Simulation summary

Within r2SCAN+U, Sr3YCrTc3O12 [P1, triclinic] is found to have a maximum on-site magnetic moment of 2.33 μB, a net magnetization of 0.00 T and a magnetic energy difference ΔE = E_other − EFM (lowest-energy other order) of -199 meV per magnetic atom.
Within r2SCAN, VFeBC [Cmcm, orthorhombic] is found to have a maximum on-site magnetic moment of 1.46 μB, a net magnetization of 0.51 T, a magnitude of the spin polarisation P at the Fermi energy of 11 % and a magnetic energy difference ΔE = E_other − EFM (lowest-energy other order) of 4.4 meV per magnetic atom.
Within r2SCAN, ZrCoRuAl [I-4m2] is found to have a maximum on-site magnetic moment of 0.98 μB, a net magnetization of 0.00 T, a magnitude of the spin polarisation P at the Fermi energy of 0.0 % and a magnetic energy difference ΔE = E_other − EFM (lowest-energy other order) of -31 meV per magnetic atom.
Within r2SCAN, TiNbS4 [Pmma, orthorhombic] (remark: the magnetic order is undecided) is found to have a maximum on-site magnetic moment of 0.35 μB, a net magnetization of 0.10 T, a magnitude of the spin polarisation P at the Fermi energy of 99 % and a magnetic energy difference ΔE = E_other − EFM (lowest-energy other order) of 0.0 meV per magnetic atom.